DFT results

Calculations on rhombohedral Cd<sub>5</sub>Te<sub>4</sub>S (space group R3m) with strained cells' levels (r2SCAN, without spin-orbit coupling) yield a conduction-band deformation potential of 3.4 eV.
With strained cells' levels (r2SCAN, without spin-orbit coupling), we obtain for chalcopyrite ZnSiAs<sub>2</sub> (space group I-42d) a conduction-band deformation potential of 2.5 eV.
With strained cells' levels (r2SCAN, without spin-orbit coupling), we obtain for BaGa4O7 (space group C2/c) a conduction-band deformation potential of 3.1 eV.